Calculated properties

* O3-LiVO<sub>2</sub>: r²SCANh unit cell volume (hexagonal axes, Z = 3) 106.2 Å³
* V2MoS6 (P63/mcm): r²SCAN+rVV10 unit-cell volume (18 atoms) 313.6 Å³
* tetragonal SnSiGe<sub>2</sub> (I-42d): r²SCAN unit cell volume 394.2 Å³, number of formula units Z 4
* trigonal Cs<sub>8</sub>Hf<sub>4</sub>AsF<sub>21</sub> (P3m1): r²SCAN cell volume V (34 atoms) 724.9 Å³
* orthorhombic YPd (Cmcm): r²SCAN unit cell volume 179.0 Å³, number of atoms in the cell 8
* CdS (P3121): GGA-PBEsol (remark: doubtful: the cell may not be fully relaxed) unit cell volume 131.8 Å³, number of formula units Z 3
* tetragonal NbW<sub>5</sub>Mo<sub>2</sub> (I4/mmm): GGA-PBEsol unit-cell volume (16 atoms) 252.6 Å³
* rhombohedral CuSn (R-3m): GGA-PBEsol unit cell volume (hexagonal axes) 109.0 Å³, number of formula units Z 3
* Gd2O2(CO3) (Ama2): r²SCAN volume of the conventional unit cell 405.1 Å³, number of atoms in the cell 32
* rhombohedral TlGdSeS (R3m): r²SCAN+rVV10 unit-cell volume (hexagonal axes, 12 atoms) 332.0 Å³
* tetragonal RaBa<sub>2</sub>(O<sub>2</sub>)<sub>3</sub> (I4/mmm): r²SCAN conventional cell volume (Z = 2) 308.2 Å³
* monoclinic Ti<sub>2</sub>SnMoS<sub>8</sub> (C2/m): GGA-PBEsol unit cell volume (24 atoms) 476.0 Å³
* tetragonal MgAl<sub>2</sub>SnAs<sub>4</sub> (I-42m): optB86b-vdW cell volume V (Z = 2) 407.7 Å³
* orthorhombic Zr<sub>2</sub>CoSi<sub>2</sub> (Immm): BEEF-vdW unit cell volume (Z = 2) 159.7 Å³
* CuHg2BSeS3 (P1): PET-MAD-S 1.6+D3(BJ) (machine-learned potential) cell volume V 157.2 Å³, number of atoms in the cell 8
* orthorhombic ordered Sn<sub>0.5</sub>Ge<sub>0.2</sub>Si<sub>0.3</sub> (Imm2): GFN1-xTB (tight binding) volume of the conventional unit cell (20 atoms) 552.3 Å³, volume per atom 27.61 Å³
* Ba2LaAsO6 (C2/m): GGA-PBEsol unit cell volume (Z = 2) 292.9 Å³, volume per atom 14.65 Å³
* monoclinic Cr<sub>2</sub>MoS<sub>6</sub> (C2/m): PBE+D3(BJ) cell volume V 290.6 Å³, number of formula units Z 2, volume per atom 16.15 Å³
* trigonal CoPtPd<sub>2</sub>Si<sub>5</sub> (P3m1): r²SCAN cell volume V 137.2 Å³, number of atoms in the cell 9, volume per atom 15.24 Å³
* cubic rhenium(VI) oxide: PET-OMat-S (machine-learned potential) unit cell volume 54.46 Å³, number of atoms in the cell 4, volume per atom 13.62 Å³
* monoclinic NbVIr<sub>2</sub>Ge<sub>2</sub> (Pm): r²SCAN cell volume (Z = 4) 409.9 Å³
* tetragonal Ba<sub>4</sub>GeP (P4/mmm): PET-OMat-S (machine-learned potential) unit cell volume 247.5 Å³, number of atoms in the cell 6, volume per atom 41.24 Å³
* cerussite (PbCO3) (Pnma): PET-OMat (a learned potential that was trained on PBE), at its own relaxed structure and not DFT's unit cell volume (Z = 4) 280.8 Å³
* orthorhombic YTaN<sub>2</sub> (Pnma): r²SCAN unit cell volume 200.6 Å³, number of atoms in the cell 16